First-principles data

The (110) surface of AgMn4O8 (I4/m, #87) (Ag-terminated, with O beneath and, on the other side, O-terminated, with Mn beneath) was studied in r2SCAN meta-GGA, where its surface energy averaged over both terminations equals 0.89 J/m² and its mean direction-averaged surface stress (tensile positive) equals -0.3 N/m.
Within r2SCAN meta-GGA, the (001) surface of NbIr (P4/mmm) (ending in Ir over Nb and, on the other side, ending in Nb over Ir) is found to have a surface energy averaged over both terminations of 3.20 J/m² and a mean direction-averaged surface stress (tensile positive) of 2.6 N/m.
The (001) surface of Ca2Au3GaAl4 (P-4m2) (ending in Au over 2 Al and, on the other side, ending in Ca over Al) was studied in r2SCAN meta-GGA, where its surface energy averaged over both terminations equals 1.26 J/m² and its mean direction-averaged surface stress (tensile positive) equals 0.6 N/m.
Within r2SCAN meta-GGA, the (001) surface of Sc8CoNi2 (C2/m, #12) (terminated by a half layer of Sc, with ScNi beneath and, on the other side, terminated by a half layer of Sc, with Sc and Co beneath) is found to have a surface energy averaged over both terminations of 1.52 J/m² and a mean direction-averaged surface stress (tensile positive) of 1.6 N/m.
Within r2SCAN meta-GGA, the (001) surface of La3Y2Mg3 (Immm, #71) (LaMg-terminated, with Mg beneath and, on the other side, Mg-terminated, with La beneath) is found to have a surface energy averaged over both terminations of 0.78 J/m² and a mean direction-averaged surface stress (tensile positive) of 0.2 N/m.
The (10-11) surface of Y4Ag2GaAl (R-3m) (ending in Al over Y and, on the other side, ending in Y over Ag, Y and Ga) was studied in r2SCAN meta-GGA, where its surface energy averaged over both terminations equals 1.38 J/m² and its mean direction-averaged surface stress (tensile positive) equals 0.7 N/m.
The (210) surface of Zr3TiN4 (Pm-3m, #221) (ZrTiN2-terminated, with Zr2N2 beneath and, on the other side, Zr2N2-terminated, with ZrTiN2 beneath) was studied in r2SCAN meta-GGA, where its surface energy averaged over both terminations equals 2.19 J/m² and its mean direction-averaged surface stress (tensile positive) equals 1.6 N/m.
The (010) surface of Ge5Te4S (Imm2, #44) (Te-terminated, with Ge beneath and, on the other side, GeTe-terminated, with GeTe beneath) was studied in r2SCAN+rVV10, where its surface energy averaged over both terminations equals 0.31 J/m² and its mean direction-averaged surface stress (tensile positive) equals -0.2 N/m.
The (100) surface of TbZn3 (Pnma) (ending in Zn over Zn and, on the other side, ending in Zn over TbZn) was studied in r2SCAN meta-GGA, where its surface energy averaged over both terminations equals 1.32 J/m² and its mean direction-averaged surface stress (tensile positive) equals 0.7 N/m.
The (110) surface of Y3Ni6Ga2 (Im-3m, #229) (terminated by 2 Y, with 5 Ni beneath and, on the other side, Y2Ni2Ga2-terminated, with 2 Y beneath) was studied in r2SCAN meta-GGA, where its surface energy averaged over both terminations equals 1.47 J/m² and its mean direction-averaged surface stress (tensile positive) equals 1.5 N/m.
The (111) surface of C15 ScIr2 (terminated by a half layer of Sc, with Ir beneath and, on the other side, terminated by a half layer of Sc, with 3 Ir beneath) was studied in r2SCAN meta-GGA, where its surface energy averaged over both terminations equals 2.27 J/m² and its mean direction-averaged surface stress (tensile positive) equals 2.1 N/m.
Within r2SCAN meta-GGA, the (100) surface of NdNiC2 (Amm2, #38) (NiC2-terminated, with Nd beneath and, on the other side, Nd-terminated, with NiC2 beneath) is found to have a surface energy averaged over both terminations of 1.74 J/m² and a mean direction-averaged surface stress (tensile positive) of 0.9 N/m.
The (110) surface of CaZnO2 (Pna2_1, #33) (ZnO-terminated, with ZnO beneath and, on the other side, O-terminated, with Zn, O and Ca beneath) was studied in r2SCAN meta-GGA, where its surface energy averaged over both terminations equals 1.05 J/m², its occupied surface-state energy relative to the VBM equals 0.30 eV and its mean direction-averaged surface stress (tensile positive) equals -0.1 N/m.
Within r2SCAN meta-GGA, the (10-10) surface of TaRu7 (P-6m2, #187) (terminated by 2 Ru, with TaRu beneath and, on the other side, terminated by 2 Ru, with 2 Ru and TaRu beneath) is found to have a surface energy averaged over both terminations of 2.81 J/m² and a mean direction-averaged surface stress (tensile positive) of 3.4 N/m.
Within r2SCAN meta-GGA, the (001) surface of V3O5F (Pmn2_1, #31) (O-terminated, with V beneath and, on the other side, F-terminated, with V beneath) is found to have a surface energy averaged over both terminations of 0.86 J/m² and a mean direction-averaged surface stress (tensile positive) of 0.0 N/m.
The (011) surface of Ba2Cu3O5 (Immm) (ending in O over Cu and, on the other side, ending in Ba over O) was studied in r2SCAN meta-GGA, where its surface energy averaged over both terminations equals 0.98 J/m² and its mean direction-averaged surface stress (tensile positive) equals 2.0 N/m.
The (210) surface of Ti3TaN4 (Pm-3m, #221) (terminated by a half layer of Ti2N2, with TiTaN2 beneath) was studied in r2SCAN meta-GGA, where its surface energy averaged over both terminations equals 2.32 J/m² and its mean direction-averaged surface stress (tensile positive) equals 2.5 N/m.
Within r2SCAN meta-GGA, the (111) surface of Mn2RuSi (F-43m, #216) (Mn-terminated, with Si beneath and, on the other side, Mn-terminated, with Ru beneath) is found to have a surface energy averaged over both terminations of 1.76 J/m² and a mean direction-averaged surface stress (tensile positive) of 2.4 N/m.
Within r2SCAN+U, the (001) surface of Ti2Si2O7 (C2/m, #12) (O-terminated, with Si beneath and, on the other side, Si-terminated, with O beneath) is found to have a surface energy averaged over both terminations of 1.91 J/m², an occupied surface-state energy relative to the VBM of 0.32 eV, an unoccupied surface-state position below the conduction band edge of 0.80 eV and a mean direction-averaged surface stress (tensile positive) of 1.6 N/m.
Within r2SCAN meta-GGA, the (011) surface of BaMgInAl2 (Imm2, #44) (Ba-terminated, with Al beneath and, on the other side, Mg-terminated, with In beneath) is found to have a surface energy averaged over both terminations of 0.84 J/m² and a mean direction-averaged surface stress (tensile positive) of 1.0 N/m.
Within r2SCAN meta-GGA, the (001) surface of MgIn2Sn (P4mm, #99) (In-terminated, with Mg beneath and, on the other side, In-terminated, with Sn beneath) is found to have a surface energy averaged over both terminations of 0.40 J/m² and a mean direction-averaged surface stress (tensile positive) of 0.9 N/m.
Within r2SCAN meta-GGA, the (0001) surface of HfZr3Ru4 (R-3m, #166) (terminated by a half layer of Ru, with Zr, Ru and Hf beneath and, on the other side, terminated by a half layer of Ru, with Zr, Ru, Zr, Ru and Hf beneath) is found to have a surface energy averaged over both terminations of 2.56 J/m² and a mean direction-averaged surface stress (tensile positive) of 2.8 N/m.
Within r2SCAN meta-GGA, the (11-21) surface of Sc3PdPt2In3 (P-62m, #189) (terminated by a half layer of Pd, with 2 Pt beneath and, on the other side, terminated by a half layer of Pd, with In beneath) is found to have a surface energy averaged over both terminations of 1.31 J/m² and a mean direction-averaged surface stress (tensile positive) of 1.3 N/m.
The (001) surface of Sr2GdRuO6 (P21/c) (ending in O over 2 Sr and, on the other side, ending in 2 O over GdRu) was studied in r2SCAN meta-GGA, where its surface energy averaged over both terminations equals 1.14 J/m², its occupied surface-state energy relative to the VBM equals 0.46 eV and its mean direction-averaged surface stress (tensile positive) equals 0.7 N/m.